DFT results

1. TiBa2Se4 (P2_1/m), CB electrons: r²SCAN + spin-orbit coupling maximum power factor per unit relaxation time (PF/τ) at 300 K 7.3 ×10¹⁰ W/(m K² s), maximum power factor per unit relaxation time (PF/τ) at 600 K 11 ×10¹⁰ W/(m K² s), maximum power factor per unit relaxation time (PF/τ) at 900 K 13 ×10¹⁰ W/(m K² s)
2. ordered Ga0.5Al0.5O (R-3m), p-type transport: r²SCAN + spin-orbit coupling (remark: The undoped crystal's own electrons and holes change the coefficient by 10 μV/K or more up to 10¹⁹ per cm³ at 300 K, up to 10²⁰ at 600 K and up to 10²⁰ at 900 K, and the second set's often at heavier doping and lower temperature too. Those values hang on the overlap, and on giving electrons and holes the same relaxation time. r2SCAN can close a real gap. HSE06 gives these bands a gap of 0.08 eV) maximum power factor per unit relaxation time (PF/τ) at 300 K 9.3 ×10¹⁰ W/(m K² s), maximum power factor per unit relaxation time (PF/τ) at 600 K 14 ×10¹⁰ W/(m K² s), maximum power factor per unit relaxation time (PF/τ) at 900 K 16 ×10¹⁰ W/(m K² s)